DFT results

r²SCAN predicts that Co₄Ge (space group #87) has a mass per unit volume of 9.05 g/cm^3, a cohesive energy per atom of 4.56 eV atom⁻¹ and a density of states at the Fermi level of 0.55 per eV per atom. r²SCAN+D3(BJ)+SOC gives Cu2Hg2Ga2TeS5 (space group P1) a formation energy from the elements of -0.5 eV atom⁻¹. r²SCAN predicts that ZrFeRhGa (space group F-43m) has an energy above hull (E_hull) of 162 meV/atom, a cohesive energy per atom of 5.17 eV atom⁻¹ and a mass per unit volume of 8.77 g/cm^3. r²SCAN gives AgTi₂Se₄ (space group #10) a magnetic moment of 0.0 μB per atom. r²SCAN predicts that Ca5Si2Sb (space group I4/mcm) has a number of interstitial electrons per formula unit of 0.33. r²SCAN gives B2 FeCo (space group #221) a computed energy band gap of 0.0 eV. Experimentally, FeCo (phase not stated) has a band gap of 0 eV (metallic, no gap). r²SCAN predicts that TmFe₂B₂ (space group #139) (remark: 4f moments left out) has a maximum local magnetic moment of 1.85 Bohr magnetons, a μ_0M of 0.68 T, an unsigned degree of spin polarisation at E_F of 31 % and an energy gain of the FM state over the most stable alternative spin configuration of 9 meV per magnetic atom. r²SCAN gives SrNi₂P₂ (space group #139) a Δ_SC of 0.42 meV, a superconducting gap spread of 55 %, a λ_L of 51 nm, a superconducting coherence length of 160 nm, an electronic heat capacity coefficient renormalised by electron-phonon coupling of 11 mJ/(K² mol of formula units) and a density of states at the Fermi level for both spins of 0.58 per eV per atom.